Calculated properties

PBEsol+DMFT predicts that LuCo2Ge2 [I4/mmm] has an electronic heat capacity coefficient γ of 8.840 mJ/(mol K²).
PBEsol+DMFT predicts that CuNb2Sb3 [P-4m2] (-1.5% uniaxial strain along [001]) has an electronic heat capacity coefficient γ of 9.072 mJ/(mol K²).
PBEsol+DMFT predicts that FeCd2 [Cmcm] (on the lattice of FeZn2) has an electronic heat capacity coefficient γ of 43.29 mJ/(mol K²).
PBEsol+DMFT predicts that Ir5Cu [P4/mmm] has an electronic heat capacity coefficient γ of 12.810 mJ/(mol K²).